Computed values

1. CaB2Se4 in Cccm, #66: DFT-r2SCAN clamped-ion permittivity ε_∞ computed with the r2SCAN functional 5.93
2. PrPtSb in P63mc, #186: r²SCAN+rVV10 density ρ 10.35 g/cm3, formation energy ΔE_cp relative to the most competing phases -80 meV atom⁻¹, electronic density of states at the Fermi level N(E_F) 0.25 per eV per atom
3. MgSe2 in Pnnm, #58: r²SCAN+rVV10 m_p* (large electron polaron) 0.492 m0, Fröhlich polaron mass for holes 0.918 m0, Fröhlich electron–LO-phonon coupling constant α for the conduction band 0.72, electron Fröhlich polaron binding energy E_pol 26.8 meV, dimensionless Fröhlich parameter α (holes) 0.96, E_b of the large hole polaron 35.8 meV
4. KO3Br in R3m, #160: DFT (LDA) calculated lowest direct band-gap energy E_dir 3.614 eV